Computed values

amorphous Mg0.7La0.3O1.15 on GaN was studied in DFT-r2SCAN (remark: a learned potential made the glass), where its insulator density equals 4.277 g/cm³ and its insulator's optical permittivity equals 3.380.
Within DFT-r2SCAN, the silicon–amorphous Ga0.8Ge0.2O1.6 interface (remark: a learned potential made the glass; this method failed its lab check) is found to have an insulator density of 4.736 g/cm³ and an insulator's optical permittivity of 3.230.
amorphous Sc0.9Sr0.1O1.45 on 4H-SiC was studied in DFT-r2SCAN (remark: a learned potential made the glass), where its insulator density equals 3.63 g/cm³ and its insulator's optical permittivity equals 3.91.
Within DFT-r2SCAN, amorphous LaTaO4 on GaSb (remark: a learned potential made the glass; this method failed its lab check) is found to have an insulator density of 6.990 g/cm³ and an insulator's optical permittivity of 4.053.